Cu₄Si in I4/m / DFT-HSE06 / calculated band-gap energy 0.00 eV
A15 Cr₃Rh in Pm3̄n, (001) plane strained biaxially by -0.5% / r²SCAN-L / cell volume per atom 12.1 Å3/atom